[HSE06] Sn6AsP5 [Cm] (remark: doubtful: it includes the strain energy of another functional's geometry): alloy formation enthalpy from the C2/m parent compounds SnP and SnAs = 0.991 meV/atom